1. La$_{3}$Pd$_{3}$Ge (No. 44): r2SCAN average QTAIM charge of La 1.45 e, average QTAIM charge of Pd -1.17 e, average QTAIM charge of Ge -0.82 e
2. intermetallic Sc₂VMoGa₂ (No. 115): PBEsol softest optical mode frequency at q = 0 (negative if unstable) 107.8 cm-1
3. Cu$_{2}$InSeS$_{2}$ (No. 9): r2SCAN minimum interatomic distance 2.261 Å
4. Ta4GaAlC2 (P-6m2): r2SCAN volume per atom 14.2 Å³ per atom
5. YNi$_{2}$Sb$_{2}$, (100) thin film, thickness t ≈ 9 Å (ordered-cell indices), Pd substitution at the outermost Ni sites: HSEsol computed energy gap 0.00 eV
6. La$_{2}$ZnTiO$_{6}$ (No. 148): r²SCAN+D3(BJ)-ATM formation energy -3.30 eV atom⁻¹
7. SrV(PO$_{4}$)$_{2}$ (No. 12): r²SCAN+U separation of the two highest valence bands in the VBM spin channel 0.56 eV
8. YbMoO$_{4}$Cl (No. 2), temperature: 600 K: r2SCAN frequency ω at which the normalized cumulative κ$_{L}$ of 100 nm grains reaches 50% 48 cm-1, frequency ω at which the normalized cumulative κ$_{L}$ of 100 nm grains reaches 90% 231 cm-1
9. ZnInAlTe$_{4}$ (No. 82): r²SCAN+rVV10 and r²SCAN mean polar LO phonon energy 24 meV
10. Mo$_{2}$Ga$_{3}$Al$_{4}$ (No. 12): r2SCAN interband ε$_{2}$ at 3 eV 24, interband ε$_{2}$ at 5 eV 18
11. C₁₄H₆AgN₇O₃ (Cm): r²SCAN with spin–orbit coupling undoped Seebeck coefficient at 900 K in the density-of-states scattering model 704 uV/K
12. GeS (No. 156), two-dimensional structure, 5L: r²SCAN+rVV10 cleaving energy 0.38 J m⁻²